DFT results

Compound, Space group, Method, Result
TiTa2Mn3, P4/mmm, r²SCAN, volume of the conventional unit cell 82.83 Å³; number of atoms in the cell 6
Ba2NiP2, I4/mmm, r²SCAN, conventional cell volume (10 atoms) 319.4 Å³
HgZnSTe, R3m, Stillinger-Weber (force field), cell volume V (hexagonal axes) 312.1 Å³; number of formula units Z 3
SrSi2, P4332, r²SCAN+rVV10, conventional cell volume 277.6 Å³; number of atoms in the cell 12
Fr2HfCl6, I4/mmm, HSEsol, unit cell volume (Z = 2) 830.2 Å³
ZnWO4, P1, r²SCAN, unit-cell volume 277.5 Å³; number of formula units Z 4
Pb2HfTiO6, P4/mmm, GGA-PBE, unit-cell volume (10 atoms) 135.5 Å³
GaScAl2O6, R3, GGA-PBEsol, conventional cell volume (hexagonal axes) 287.5 Å³; number of atoms in the cell 30
BaSr5O6, C2/m, r²SCAN, volume of the unit cell 430.3 Å³; number of atoms in the cell 24
CdAl2Se4, Cccm, GGA-PBEsol, volume of the unit cell 655.8 Å³; number of atoms in the cell 28
HgCd3Se2Te2, P3m1, r²SCANh, unit cell volume 254.7 Å³; number of formula units Z 1; volume per atom 31.84 Å³
Na3AlBr6, R-3, r²SCAN+rVV10, cell volume (hexagonal axes) 810.0 Å³; number of formula units Z 3